Computed values

Formula	Space group	Functional	Magnetic moment [μB per atom]
rock-salt HgO	Fm-3m	r²SCAN+rVV10	0.0